BaAu6Sn4 [P-6] / r2SCAN (remark: elastically unstable) / density 11.3 g/cm³
Cu7AgS4 [Cm] / rVV10 / density 5.924 g/cm³ / mean distance to the nearest neighbour 2.340 Å / lattice constant a 14.05 Å / lattice constant b 3.822 Å / lattice constant c 7.727 Å / β of the conventional cell 113.1 °
Mn11ScGe11O33(BO3) [P1] / r2SCANh / density 4.85 g/cm³ / energy above competing phases 22 meV/atom
Na2MgSn [P6_3/mmc] / r2SCAN / density 2.86 g/cm³ / energy above competing phases -39 meV/atom / cohesive energy 2.06 eV/atom